1. CoBaF$_{6}$ [R$\bar{3}$m]: r²SCAN+U ρ$_{calc}$ 4.75 g/cc, ΔE vs. competing phases -88 meV per atom
2. Pd$_{3}$NiZrHf$_{2}$As$_{4}$ [Pm]: DFT-r2SCAN product of resistivity and electron mean free path along the least favourable axis 310 ×10⁻¹⁶ Ω m²
3. Ga$_{3}$Ta [Imm2]: DFT-r2SCAN V$_{zz}$(Ta) -19.2 ×10²¹ V/m², EFG asymmetry (Ta) 0.41, Ta quadrupolar coupling magnitude 1469 MHz, highest nuclear quadrupole resonance frequency of tantalum 309 MHz
4. BaLaPd4In2 [P-6m2]: DFT-r2SCAN reflectivity for light of wavelength 450 nm 38 %, reflectivity for light of wavelength 550 nm 41 %, reflectivity for light of wavelength 633 nm 51 %, reflectivity for light of wavelength 650 nm 56 %
5. Nb3TeI7 [P63mc]: r²SCAN+rVV10 mean Bader atomic volume of niobium 15.8 Å³, mean Bader atomic volume of tellurium 34.6 Å³, mean Bader atomic volume of iodine 39.0 Å³
6. GeS [Cmcm]: r²SCAN+rVV10 electron band mass 0.25 m_0
7. KTlFe2I8 [C2/m]: r²SCAN+U+rVV10 E$_{f}$ -0.53 eV atom⁻¹
8. TiSc$_{4}$N$_{5}$ [I4/mmm], (110) surface plane, TiSc4N5 termination above TiSc4N5: DFT-r2SCAN Ti surface-atom displacement along the outward normal, referenced to the slab center -0.28 Å, Sc surface-atom displacement along the outward normal, referenced to the slab center -0.03 Å
9. TaHf$_{2}$B$_{6}$ [P6/mmm]: DFT-r2SCAN intraband plasma frequency 7.09 eV, rms electron group velocity at E$_{F}$ 10.1 ×10⁵ m/s, figure of merit ρ$_{0λ}$ 10.1 ×10⁻¹⁶ Ω m², minimum unscreened plasma frequency 6.97 eV, ω$_{p}$,max 7.14 eV, product of resistivity and electron mean free path along the most favourable axis 10.1 ×10⁻¹⁶ Ω m²
10. Ni$_{3}$GeSe$_{2}$ [P6$_{3}$/mmc], in the unit cell of Ni$_{3}$GeTe$_{2}$: r²SCAN+D3(BJ) near-Fermi-level density of states (DOS, window half-width ≈ 0.4 eV) 0.694 states/eV per atom
11. Ti$_{2}$TaSiC$_{4}$ [P3m1]: DFT-PBEsol lowest zone-center optical phonon frequency (negative if imaginary) 93.63 cm⁻¹
12. Ca$_{3}$Te$_{2}$Se [Immm]: r²SCAN+rVV10 and r²SCAN hole Fröhlich parameter α$_{h}$ 1.33, polaronic binding energy of a hole 38 meV, effective mass of the hole polaron 0.51 m_0, average longitudinal optical (LO) phonon energy 28 meV
13. IrCoCrMo [Pmmm]: DFT-r2SCAN magnetization M 0.15 μB/atom
14. CuAg$_{3}$F$_{8}$ [C222]: r²SCAN + spin-orbit coupling magnetization due to electron spin 0.12 T
15. CrIr [Cmmm]: DFT-r2SCAN dip position in the reflection spectrum 600 nm, reflectance at the dip 56 %
16. Zn$_{3}$As$_{2}$O$_{8}$ [P2$_{1}$/c], $\mathrm{Mo_{As}}$, growth conditions giving the lowest defect formation energy: r²SCAN with HSE06 band edges defect formation energy E^f for a mid-gap Fermi level -0.01 eV
17. Ir$_{2}$Co$_{3}$ [C2/m]: DFT-r2SCAN ε$_{2}$ at 0.5 eV excluding the intraband (Drude) term 120, ε$_{2}$ at 0.75 eV excluding the intraband (Drude) term 59, ε$_{2}$ at 1 eV excluding the intraband (Drude) term 44, ε$_{2}$ at 1.25 eV excluding the intraband (Drude) term 40, ε$_{2}$ at 1.5 eV excluding the intraband (Drude) term 35, ε$_{2}$ at 2 eV excluding the intraband (Drude) term 32
18. V$_{4}$Mn$_{3}$Cs$_{3}$O$_{16}$ [P$\bar{1}$]: r²SCAN+U bulk modulus B$_{0}$ 38 GPa
19. MgSr$_{2}$Ge$_{2}$O$_{7}$ [P$\bar{4}$2$_{1}$m]: DFT-HSE06 theoretical energy gap 5.50 eV
20. Pd2Tl3 [P-3m1]: HSE03 average volume per atom 22.4 Å³ per atom
21. NbLi$_{7}$O$_{6}$ [R3]: harmonic phonons in HSE06 (as a correction to r²SCAN's) first moment of the normalized HSE06 phonon DOS 415 cm⁻¹, zero-point vibrational energy calculated with HSE06 77.1 meV per atom, lowest phonon frequency at cell-doubling wavevectors (HSE06, negative if imaginary) 96 cm⁻¹, maximum phonon frequency (HSE06) 808 cm⁻¹, Li mean force constant ⟨F⟩ from HSE06 86.9 N/m, Li phonon band center from HSE06 435 cm⁻¹
22. Zn$_{2}$Ca$_{3}$Sr$_{2}$ [C2/m]: DFT-r2SCAN d ln M/d ln V -0.12
23. NbZr$_{16}$Pb$_{15}$O$_{48}$ [P1]: DFT-r2SCAN ρ$_{calc}$ 7.74 g/cc, E$_{coh}$ per atom 6.15 eV atom⁻¹
24. CdBaB$_{2}$O$_{5}$ [C2]: DFT-r2SCAN effective hole mass 12° away from the [10$\bar{1}$] direction 2.2 m_0, m*$_{h}$,b 3.4 m_0, effective hole mass 17° away from the [101] direction 7.9 m_0